Computed values

- AlGa₃Sb₄ [P4̄3m, cubic], aluminum on the gallium site, in the growth that favours it most: r2SCAN+rVV10 with HSE06 band edges formation energy with Fermi level in mid gap 0.04 eV
- C₈H₇BF₄O₂Si [P1̄, triclinic]: r2SCAN+SOC r2SCAN gap with the coupling 3.74 eV
- Sc6Se3Te2O [C2/m]: SevenNet-l3i5 (machine-learned potential) transverse speed of sound in a polycrystal 2.664 km/s, elastic Debye temperature 324.9 K
- (101̄0)-oriented GaPdHf surface [P6̄2c, hexagonal], terminated by Hf over Pd₂Ga₂: DFT (r2SCAN) work function 4.3 eV
- millerite (nickel monosulfide): r2SCAN+DMFT at 600 K with a fixed double counting magnetic ions' share of the states at the poorer edge of the gap by DMFT, taken as 0 if there is no gap or a wide band sets it 0.00 %
- InZnSr₂O₅ [Cmc2₁, orthorhombic]: r2SCAN shifted to the HSE06 gap refractive index at 589 nm (along a) 2.15, refractive index at 589 nm (along b) 2.94, refractive index at 589 nm (along c) 2.29
- MnNiTeO₆ [P4₂nm, tetragonal]: r2SCAN+U Curie temperature 108 K, mean field temperature 153 K, Curie Weiss temperature 150 K, magnon bandwidth 63 meV, spin wave stiffness 72 meV Å², exchange stiffness 1.5 pJ/m
- ThRb₂Br₄F₂ [C2/m, monoclinic]: r2SCAN+rVV10 mean electron effective mass 2.20 m_e
- C₁₀H₈N₂O₄S [P1̄, triclinic]: r2SCAN+rVV10 energy above hull 248 meV/atom, cohesive energy 5.10 eV/atom, density 1.70 g/cm³
- La2Pt3ZnGe4 [P-4m2]: DFT (r2SCAN) resistivity times mean free path along worst axis 34.8 ×10⁻¹⁶ Ω m²
- AgZn3InS5 [P1]: r2SCAN+rVV10 density 4.52 g/cm³, energy above competing phases 14 meV/atom, cohesive energy 3.40 eV/atom
- CuPt₄ [R3̄m, rhombohedral]: DFT (r2SCAN) electrons per atom (filled shells, Pt 5d) 9.0, band centre from the Fermi level (filled shells, Pt 5d) -3.37 eV, electrons per atom (filled shells, Cu 3d) 9.7, band centre from the Fermi level (filled shells, Cu 3d) -2.35 eV
- LaSeF [P63/mmc]: DFT (r2SCAN) mean Bader charge (La) 2.08 e, mean Bader charge (Se) -1.25 e, mean Bader charge (F) -0.83 e
- RhCdTlCl₆ [P312, trigonal]: r2SCAN+rVV10 energy above hull 44 meV/atom, cohesive energy 3.07 eV/atom, density 4.24 g/cm³, formation energy with spin-orbit coupling -1.119 eV/atom
- Pd₂Ni₂Ti₃As₄ [Pm, monoclinic]: DFT (r2SCAN) elastic constant (C11) 193 GPa, elastic constant (C12) 107 GPa, elastic constant (C13) 98.5 GPa, elastic constant (C22) 214 GPa, elastic constant (C23) 118 GPa, elastic constant (C33) 261 GPa
- PtPdSr₂O₆ [P2₁/m, monoclinic]: r2SCAN+rVV10 density 7.04 g/cm³, cohesive energy 4.88 eV/atom
- Al₃Ni₄MgCa₂ [P4̄m2, tetragonal]: DFT (r2SCAN) lattice constant a 4.226 Å, lattice constant c 9.635 Å, density 4.054 g/cm³, mean distance to the nearest neighbour 2.550 Å
- AgCuAl [P-3m1]: SevenNet-0 (machine-learned potential) lowest optical phonon at the zone centre (negative if imaginary) 48.44 cm⁻¹
- Ca₅Si₂N₆ [C2/m, monoclinic], native silicon interstitial: r2SCAN with HSE06 band edges zero phonon line (hole capture at charge 0) 2.05 eV, relaxation energy (hole capture at charge 0) 0.64 eV, mean phonon energy (hole capture at charge 0) 70 meV, lower bound on the Huang Rhys factor (hole capture at charge 0) 9.2, classical barrier to nonradiative capture (hole capture at charge 0) 0.76 eV, emission peak if radiative (hole capture at charge 0) 1.40 eV
- KCu2NbS4 [Ama2], electrons: r2SCAN+SOC highest power factor over relaxation time (300 K) 17 ×10¹⁰ W/(m K² s), highest power factor over relaxation time (600 K) 21 ×10¹⁰ W/(m K² s), highest power factor over relaxation time (900 K) 21 ×10¹⁰ W/(m K² s)
- Na2LiLaI6 [R3]: r2SCAN+rVV10 field gradient Vzz (Li) 0.00 ×10²¹ V/m², field gradient Vzz (La) -0.65 ×10²¹ V/m², field gradient's asymmetry (La) 0.00, quadrupole coupling size (La) 3.23 MHz, highest NQR line (La) 0.692 MHz
- InNdCaBr₆ [P3̄1c, trigonal]: r2SCAN+rVV10 electron mass (in the ab plane) 1.8 m_e, electron mass (along c) 1.2 m_e
- InAgPtMg [F4̄3m, cubic]: DFT (r2SCAN) plasma frequency 7.92 eV, rms Fermi velocity 12.3 ×10⁵ m/s, resistivity times mean free path 9.66 ×10⁻¹⁶ Ω m²
- AuRb₃Br₂ [I4/mmm, tetragonal]: PET-OMat-S (machine-learned potential) formation energy -1.3 eV/atom